Task: estimate the DFT (LDA) result for Co4NiCu [P-6].
Answer: unit-cell volume 60.99 Å³ and number of atoms in the cell 6

Task: estimate the hybrid DFT (HSE06) result for SrAuSb [Amm2].
Answer: unit-cell volume 172.4 Å³ and number of formula units Z 2